Simulation summary

| Formula | Symmetry | System | Functional | Remark | Result |
|---|---|---|---|---|---|
| Al3B2As5 | R3m | - | PBEsol | - | lowest optical phonon at the zone centre (negative if imaginary) 49.71 cm⁻¹; mean lattice thermal conductivity at 300 K 31.41 W/(m K); lattice thermal conductivity across the c axis at 300 K 36.78 W/(m K); mean lattice thermal conductivity at 300 K with a single isotope of each element 31.67 W/(m K) |
| Au2Lu | P6/mmm | +3.6% strain along [0001], no Poisson relaxation | PET-OMat-S (machine-learned potential) | - | lowest optical phonon at the zone centre (negative if imaginary) 38.24 cm⁻¹ |
| MoV2Si2 | P4/mbm | - | PBEsol | - | lowest optical phonon at the zone centre (negative if imaginary) 117.2 cm⁻¹; resistivity from phonons at 300 K (in the basal plane) 47.85 μΩ cm; resistivity from phonons at 300 K (along c) 91.65 μΩ cm; electron-phonon coupling constant λ 0.607; electrons' mean free path at 300 K 2.272 nm |
| Al2Ga2As2PSb | P2 | - | PBEsol | - | lowest optical phonon at the zone centre (negative if imaginary) 66.81 cm⁻¹ |
| NiCoLaP2 | I-4m2 | - | HSE06 | - | lowest optical phonon at the zone centre (negative if imaginary) 128.0 cm⁻¹ |
| Li2Ga2Se3Te | C2 | - | r2SCAN | - | lowest optical phonon at the zone centre (negative if imaginary) 67.50 cm⁻¹ |
| Sn2Si7C | R3m | biaxial ε_∥ = +0.75%, (0001) plane | MACE-MPA-0 (machine-learned potential) | - | lowest optical phonon at the zone centre (negative if imaginary) 46.61 cm⁻¹ |
| VCsCl6 | C2/m | - | PET-OMat-S (machine-learned potential) | - | lowest optical phonon at the zone centre (negative if imaginary) 38.67 cm⁻¹ |
| Cu2ZrY | Fm-3m | - | HISS | doubtful | lowest optical phonon at the zone centre (negative if imaginary) 94.14 cm⁻¹ |
| MoZrS4 | R3m | - | rVV10 | - | lowest optical phonon at the zone centre (negative if imaginary) 27.60 cm⁻¹ |
| MgGa2SnN4 | I-42m | - | r2SCAN | - | lowest optical phonon at the zone centre (negative if imaginary) 176.8 cm⁻¹; mean lattice thermal conductivity at 300 K 64.92 W/(m K); lattice thermal conductivity across the c axis at 300 K 63.21 W/(m K); lattice thermal conductivity along the c axis at 300 K 68.35 W/(m K); mean lattice thermal conductivity at 300 K with a single isotope of each element 72.19 W/(m K) |
| CuAg | R-3m | - | PET-OMAD-S (machine-learned potential) | - | lowest optical phonon at the zone centre (negative if imaginary) 104.6 cm⁻¹ |
| BeCs4Sb2 | R-3m | - | r2SCAN+D3(BJ)-ATM | - | lowest optical phonon at the zone centre (negative if imaginary) 25.00 cm⁻¹; mean electronic relative permittivity 4.573; long-wavelength refractive index (mean over directions) 2.139 |
| Pd2LaBaP2 | P-3m1 | at 3 gigapascals | HSE06 | - | lowest optical phonon at the zone centre (negative if imaginary) 73.57 cm⁻¹ |
| HfSi4C5 | Cm | - | PBEsol | - | lowest optical phonon at the zone centre (negative if imaginary) 119.5 cm⁻¹ |
| Hg2Cd4Se2TeS3 | C2 | at 2 gigapascals | Stillinger-Weber (force field) | - | lowest optical phonon at the zone centre (negative if imaginary) 68.65 cm⁻¹ |
| silicon monotelluride | Cmc2_1 | - | PET-OMAD-S+D3(BJ) (machine-learned potential) | doubtful: it relaxed to a cell whose proportions differ from the given one's by over 8% | lowest optical phonon at the zone centre (negative if imaginary) 64.23 cm⁻¹ |
| Zn4AuZr | P6/mmm | biaxial ε_∥ = +1.6%, (11-20) plane | r2SCAN | - | lowest optical phonon at the zone centre (negative if imaginary) 62.96 cm⁻¹ |
| ZnAu2Y2 | Cmmm | - | PET-MAD-S 1.6 (machine-learned potential) | - | lowest optical phonon at the zone centre (negative if imaginary) 60.35 cm⁻¹ |
| LiCdPTe4 | I-4 | - | PBEsol | - | lowest optical phonon at the zone centre (negative if imaginary) 23.88 cm⁻¹ |
| SnNi4Gd | Cmmm | - | PET-OMat-S (machine-learned potential) | - | lowest optical phonon at the zone centre (negative if imaginary) 75.19 cm⁻¹ |
| Pd2TaTiSi2 | Amm2 | - | PBEsol | - | lowest optical phonon at the zone centre (negative if imaginary) 102.3 cm⁻¹ |
| NiPtIr2 | I-4m2 | - | PBEsol | - | lowest optical phonon at the zone centre (negative if imaginary) 142.7 cm⁻¹ |
| CdRhIrTi | F-43m | - | HSE06 | - | lowest optical phonon at the zone centre (negative if imaginary) 169.7 cm⁻¹ |